Simulation summary

crystal; space group; method; result
Be3O4Zn; I-42m, #121; r²SCAN; "average on-site harmonic force constant for zinc 256 N/m; average on-site harmonic force constant for beryllium 232 N/m; average on-site harmonic force constant for oxygen 291 N/m"
TiCu3; Pmmn; r²SCAN; "average on-site harmonic force constant for titanium 149 N/m; average on-site harmonic force constant for copper 111 N/m"